DFT results

SrIn2USe4 (P2/m)
functional: r²SCAN+rVV10
ΔE_hull: 109 meV per atom
cohesion energy: 4.25 eV per atom
theoretical density: 6.03 g/cm³
formation energy E_f calculated with spin–orbit coupling (SOC): -1.244 eV per atom

Mg1 O6 V2 Zr1 (P1, no. 1)
functional: r²SCAN+U
ΔE_hull: 75 meV per atom
theoretical density: 4.82 g/cm³

Co1 Cr3 Li3 O8 (R-3m, no. 166)
functional: r²SCAN+U
ΔE_hull: 52 meV per atom
theoretical density: 4.39 g/cm³

Ba1 Ho2 O5 Pd1 (P4/mbm, no. 127)
functional: r2SCAN meta-GGA
remark: 4f levels left out
ΔE_hull: 3 meV per atom
theoretical density: 8.84 g/cm³

C20H28N2O4 (P-1, no. 2)
functional: r²SCAN+rVV10
ΔE_hull: 140 meV per atom
cohesion energy: 4.69 eV per atom
theoretical density: 1.34 g/cm³

Cl4 Co1 Li1 Rb1 (P2_1/m, no. 11)
functional: r²SCAN+U+rVV10
ΔE_hull: 51 meV per atom
theoretical density: 2.81 g/cm³

Fe3 Mo1 O12 Sr4 (Im-3m, no. 229)
functional: r²SCAN+U
ΔE_hull: 14 meV per atom
theoretical density: 5.54 g/cm³

C14H8F6N2 (P2_1/c, no. 14)
functional: r²SCAN+rVV10
ΔE_hull: 324 meV per atom
cohesion energy: 5.14 eV per atom
theoretical density: 1.75 g/cm³

RbCuBr2F (P21/m)
functional: r²SCAN+rVV10
ΔE_hull: 52 meV per atom
cohesion energy: 3.23 eV per atom
theoretical density: 4.44 g/cm³

MgHfO3 (R-3)
functional: r2SCAN meta-GGA
ΔE_hull: 56 meV per atom
cohesion energy: 6.73 eV per atom
theoretical density: 7.27 g/cm³
formation energy E_f calculated with spin–orbit coupling (SOC): -3.413 eV per atom

Ba1 Br1 P1 Sr1 (R3m, no. 160)
functional: r²SCAN+rVV10
ΔE_hull: 7 meV per atom
cohesion energy: 4.13 eV per atom
theoretical density: 4.10 g/cm³

Br6 Ca1 Mn1 Tl1 (P-3, no. 147)
functional: r²SCAN+U+rVV10
ΔE_hull: 63 meV per atom
theoretical density: 4.55 g/cm³
formation energy E_f calculated with spin–orbit coupling (SOC): -1.347 eV per atom

Br4 In1 Li1 Na2 (Cmcm, no. 63)
functional: r²SCAN+rVV10
ΔE_hull: 40 meV per atom
cohesion energy: 3.04 eV per atom
theoretical density: 3.68 g/cm³

Bi4GeS7 (P-3m1)
functional: r²SCAN+rVV10
ΔE_hull: 55 meV per atom
cohesion energy: 3.36 eV per atom
theoretical density: 6.26 g/cm³
formation energy E_f calculated with spin–orbit coupling (SOC): -0.269 eV per atom

Br2 Cl4 Cs2 Th1 (C2/m, no. 12)
functional: r²SCAN+rVV10
ΔE_hull: 11 meV per atom
cohesion energy: 4.19 eV per atom
theoretical density: 4.29 g/cm³
formation energy E_f calculated with spin–orbit coupling (SOC): -2.399 eV per atom

C6H10MnN8O (P-1)
functional: r²SCAN+rVV10
ΔE_hull: 269 meV per atom
cohesion energy: 4.49 eV per atom
theoretical density: 1.76 g/cm³

Ba1 Nb2 O4 (Pbcm, no. 57)
functional: r2SCAN meta-GGA
ΔE_hull: 44 meV per atom
cohesion energy: 6.60 eV per atom
theoretical density: 6.42 g/cm³

Cr1 Hf1 K1 S4 (P2/m, no. 10)
functional: r2SCAN meta-GGA
ΔE_hull: 0.0 meV per atom
cohesion energy: 4.77 eV per atom
theoretical density: 3.87 g/cm³
formation energy E_f calculated with spin–orbit coupling (SOC): -1.552 eV per atom

Br5 Ga1 U1 (C2/c, no. 15)
functional: r²SCAN+U
ΔE_hull: 148 meV per atom
theoretical density: 4.34 g/cm³

Ir1 O6 Sc1 Ti1 (P-31c, no. 163)
functional: r2SCAN meta-GGA
ΔE_hull: 74 meV per atom
cohesion energy: 6.08 eV per atom
theoretical density: 6.30 g/cm³
formation energy E_f calculated with spin–orbit coupling (SOC): -2.445 eV per atom

Al1 Ca2 Nb1 O6 (I4/m, no. 87)
functional: r2SCAN meta-GGA
ΔE_hull: 15 meV per atom
cohesion energy: 6.40 eV per atom
theoretical density: 4.43 g/cm³

Ca1 Cl6 Cr1 K1 (P-31c, no. 163)
functional: r²SCAN+U+rVV10
ΔE_hull: 28 meV per atom
theoretical density: 2.29 g/cm³

BaNiCo3O8 (R-3m)
functional: r²SCAN+U
ΔE_hull: 51 meV per atom
theoretical density: 4.71 g/cm³

N3 W1 Y1 (Ama2, no. 40)
functional: r2SCAN meta-GGA
ΔE_hull: 35 meV per atom
cohesion energy: 6.48 eV per atom
theoretical density: 7.07 g/cm³
formation energy E_f calculated with spin–orbit coupling (SOC): -1.177 eV per atom

Cu4 P8 Si1 (I4_1/a, no. 88)
functional: r2SCAN meta-GGA
ΔE_hull: 8 meV per atom
cohesion energy: 3.82 eV per atom
theoretical density: 4.16 g/cm³

B4 Ce1 Cl1 H2 O8 (Cc, no. 9)
functional: r²SCAN+U
ΔE_hull: 0.0 meV per atom
theoretical density: 3.36 g/cm³

C18H15N3O (P-1)
functional: r²SCAN+rVV10
ΔE_hull: 195 meV per atom
cohesion energy: 5.21 eV per atom
theoretical density: 1.49 g/cm³

C14H9ClN4O5S (P-1, no. 2)
functional: r²SCAN+rVV10
ΔE_hull: 424 meV per atom
cohesion energy: 5.02 eV per atom
theoretical density: 1.74 g/cm³

Na1 Pa1 Pd1 Te3 (Cmcm, no. 63)
functional: r²SCAN+rVV10
ΔE_hull: 0.0 meV per atom
cohesion energy: 4.28 eV per atom
theoretical density: 7.26 g/cm³
formation energy E_f calculated with spin–orbit coupling (SOC): -0.959 eV per atom

As1 K1 Li1 Rb1 (R3m, no. 160)
functional: r²SCAN+rVV10
ΔE_hull: 83 meV per atom
cohesion energy: 2.11 eV per atom
theoretical density: 2.71 g/cm³

Li4 Lu2 O5 (Cmmm, no. 65)
functional: r2SCAN meta-GGA
ΔE_hull: 57 meV per atom
cohesion energy: 5.45 eV per atom
theoretical density: 5.94 g/cm³

ordered Rb0.5K0.5H (R-3m, no. 166)
functional: r2SCAN meta-GGA
ΔE_hull: 4 meV per atom
cohesion energy: 1.84 eV per atom
theoretical density: 2.12 g/cm³